First-principles data

Ga4As3P [P-43m, cubic] / DFT-r2SCAN / unit cell volume: 176.7 Å³ / number of formula units Z: 1
CsRb3Ir2Cl2Br10 [Pmm2, orthorhombic] / DFT-PBEsol / unit cell volume: 545.0 Å³ / number of formula units Z: 1
TaRu3Zn2 [P4/mmm, tetragonal] / DFT-PBEsol / unit cell volume (6 atoms): 83.78 Å³
Sr4Pd4Au4As4Bi3Sb [I4mm, tetragonal] / DFT-PBEsol / unit cell volume: 927.1 Å³ / number of formula units Z: 2
FrCsPtH2 [P4/mmm, tetragonal] / SCAN+rVV10 / unit cell volume (10 atoms): 258.3 Å³ / volume per atom: 25.83 Å³
LuScTa2O8 [P2, monoclinic] / DFT-PBEsol / unit cell volume: 143.9 Å³ / number of formula units Z: 1 / volume per atom: 11.99 Å³
AlPO4 [C2] / DFT-r2SCAN / unit cell volume: 620.3 Å³ / number of atoms in the cell: 36 / volume per atom: 17.23 Å³
Ta5NbC3 [P3m1, trigonal] / DFT-r2SCAN / unit cell volume (9 atoms): 124.7 Å³
Hf5In [P4/mmm, tetragonal] / DFT-r2SCAN / unit cell volume (Z = 1): 133.5 Å³ / volume per atom: 22.26 Å³
cubic boron monoarsenide / GFN1-xTB (tight binding) / unit cell volume (Z = 4): 104.5 Å³
SrCaAgF5 [Pna21, orthorhombic] / DFT-r2SCAN / unit cell volume (Z = 4): 451.5 Å³ / volume per atom: 14.11 Å³
GeIBr [Pmn21, orthorhombic] / r2SCAN+rVV10 / unit cell volume: 203.8 Å³ / number of atoms in the cell: 6 / volume per atom: 33.96 Å³
NaAcPb2Se4 [I4/mmm, tetragonal] / DFT-r2SCAN / unit cell volume (Z = 2): 477.3 Å³
TaMoS2Se2 [P3m1, trigonal] / DFT (LDA) / unit cell volume: 227.3 Å³ / number of formula units Z: 2
SrCdBiH [P-3m1, trigonal] / DFT-r2SCAN / unit cell volume: 204.2 Å³ / number of atoms in the cell: 8
Sc6C2O2N [C2/m, monoclinic] / DFT-r2SCAN / unit cell volume: 285.8 Å³ / number of formula units Z: 2